PET-OMat-S (machine-learned potential) predicts that Pd3MnTi4 [P4/mmm] has a shear modulus (Hill average) of 44.02 GPa, a Young's modulus (Hill average) of 120.4 GPa, an elastic constant C11 of 204.7 GPa, an elastic constant C12 of 110.6 GPa, an elastic constant C13 of 134.5 GPa and an elastic constant C33 of 196.0 GPa.